Q: What does r2SCAN give for RhSb2 in P21/c?
A: The mean phonon frequency is 154 cm-1, the Debye temperature of the mean phonon frequency is 296 K, the widest phonon gap is 0 cm-1, the zero point energy is 28.7 meV/atom and the isochoric specific heat at 298 K is 0.205 J/(g K).

Q: What does r2SCAN give for AlFeHfIr in F-43m?
A: The mean phonon frequency (Hf) is 158 cm-1, the mean phonon frequency (Fe) is 226 cm-1, the mean phonon frequency (Ir) is 146 cm-1 and the mean phonon frequency (Al) is 300 cm-1.

Task: estimate the r²SCAN+rVV10 result for Ba2BiMnS5 in Cmc2_1.
Answer: mean phonon frequency (Ba) 87 cm-1, mean phonon frequency (Bi) 74 cm-1, mean phonon frequency (Mn) 187 cm-1 and mean phonon frequency (S) 192 cm-1

Task: estimate the r2SCAN result for Ba2Cu2Cd2S5 in C2/m.
Answer: mean phonon frequency (Ba) 83 cm-1, mean phonon frequency (Cu) 109 cm-1, mean phonon frequency (Cd) 97 cm-1 and mean phonon frequency (S) 222 cm-1

Q: What does r2SCAN give for Li4O4Pb in Cmcm?
A: The mean phonon frequency (Li) is 444 cm-1, the mean phonon frequency (Pb) is 120 cm-1 and the mean phonon frequency (O) is 391 cm-1.

Task: estimate the r²SCAN+rVV10 result for CuF2O6S2 in P-1.
Answer: mean phonon frequency (Cu) 193 cm-1, mean phonon frequency (S) 684 cm-1, mean phonon frequency (O) 525 cm-1 and mean phonon frequency (F) 359 cm-1

Task: estimate the r2SCAN result for B2BaC2 in I4/mcm.
Answer: mean phonon frequency (Ba) 100 cm-1, mean phonon frequency (B) 718 cm-1 and mean phonon frequency (C) 652 cm-1

Task: estimate the r2SCAN result for O9Pb3Ti2Zr in Cm.
Answer: mean phonon frequency (Pb) 71 cm-1, mean phonon frequency (Zr) 226 cm-1, mean phonon frequency (Ti) 318 cm-1 and mean phonon frequency (O) 375 cm-1

Task: estimate the r2SCAN result for Li5AlS4 in P21/m.
Answer: mean phonon frequency (Li) 296 cm-1, mean phonon frequency (Al) 340 cm-1 and mean phonon frequency (S) 225 cm-1

Q: What does r2SCAN give for AsV in Cmcm?
A: The mean phonon frequency (V) is 221 cm-1 and the mean phonon frequency (As) is 190 cm-1.

Q: What does r²SCAN+rVV10 give for Cl2S in P2_12_12_1?
A: The mean phonon frequency (S) is 241 cm-1 and the mean phonon frequency (Cl) is 163 cm-1.

Task: estimate the r2SCAN result for O8Sn3Sr2 in P6_3mc.
Answer: mean phonon frequency (Sr) 148 cm-1, mean phonon frequency (Sn) 202 cm-1 and mean phonon frequency (O) 425 cm-1